{"formula": "triclinic C7H6CuMo2N4O7(011) surface", "sg": "#2", "case": "terminated by O (out of OH2), with 2 H (out of OH2) and N beneath", "xc": "r2SCAN+rVV10", "shift of the outer O atoms toward the vacuum, relative to the slab midplane [Å]": 0.15}
{"formula": "monoclinic ordered Zr0.5Ti0.5Te2", "sg": "#12", "xc": "r2SCAN+D3(BJ)", "unit-cell parameter a [Å]": 14.85, "lattice parameter b [Å]": 3.880, "c-axis lattice parameter [Å]": 6.743, "crystal density [g/cm³]": 6.214, "average nearest-neighbor distance [Å]": 2.808, "β (conventional cell) [deg]": 116.7}
{"formula": "cubic Al4Ir6OsTi4", "sg": "#215", "xc": "r2SCAN", "crystal density [g/cm³]": 12.34, "cohesive energy [eV per atom]": 6.57, "DOS at EF [per eV per atom]": 0.248}
{"formula": "monoclinic Cl8In2NpPb", "sg": "#10", "xc": "r2SCAN+rVV10 shifted to the HSE06 gap", "computed absorption onset energy minus bandgap [eV]": 0.14, "direct optical absorption onset E_onset at 10 μm⁻¹ [eV]": 1.99, "direct-transition absorption coefficient α(589 nm) [per μm]": 8.1, "ideal solar cell efficiency η (thickness L = 0.5 μm, direct absorption) [%]": 21.3}
{"formula": "Ba2Pd6AlAs", "sg": "R-3m", "xc": "r2SCAN", "As 4s orbital occupancy per atom": 1.5, "centroid of the occupied As 4s PDOS (EF = 0) [eV]": -11.74, "As 4p orbital occupancy per atom": 3.9, "centroid of the occupied As 4p PDOS (EF = 0) [eV]": -3.47}
{"formula": "antifluorite Li2O (111) covered by WC-type MoP (10-11), coincidence cell 2", "xc": "r2SCAN+rVV10", "closest atomic contact across the interface [Å]": 2.11, "interface dipole Δ [eV]": 2.68}
{"formula": "rhombohedral Ba2Pd6SbSi", "sg": "#166", "xc": "r2SCAN", "CIE 1976 lightness": 74, "CIELAB a* (+ red, − green)": -3, "CIELAB b*": 1, "CIELAB chroma C*": 3}
{"formula": "rhombohedral magnesium hafnate", "sg": "#161", "xc": "r2SCAN", "peak center of the strongest Raman line [cm⁻¹]": 287, "percentage of the total Raman spectral area in the strongest line": 15, "scattering efficiency of the most intense Raman band [×10⁻⁹ per cm per sr]": 28, "Raman efficiency summed over all modes [×10⁻⁹ per cm per sr]": 190, "⟨ε∞⟩": 3.84}